Within rev-vdW-DF2, GeTe (P3m1) is found to have a unit cell volume of 60.89 Å³ and a number of formula units Z of 1.
Hf4GaSi (I422) was studied in DFT-PBEsol, where its unit cell volume (12 atoms) equals 223.9 Å³.
Within DFT-r2SCAN, Ag8Cu (C2/m) is found to have a unit cell volume of 300.5 Å³ and a number of atoms in the cell of 18.
ZrAl₇ (Fm3̄m) was studied in DFT (LDA), where its unit cell volume (Z = 4) equals 527.1 Å³.